At the a fit to the RPA's screening (on r2SCAN's bands) level, pyrite-type MgO₂ shows a range-separation parameter of 1.50 Å⁻¹. According to LDA, rhombohedral AgScSe₂ (#166) has a calculated smallest direct gap of 1.321 eV. According to PBEsol, ZnTe has an E_form of -0.4 eV atom⁻¹. In experiments on it, the formation enthalpy is -119.2 kJ/mol (zincblende, 298 K). At the r2SCAN level, orthorhombic V₃Cu (#65) shows a T_c (μ* = 0.10) of 6.2 K and a T_c (μ* = 0.16) of 2.7 K.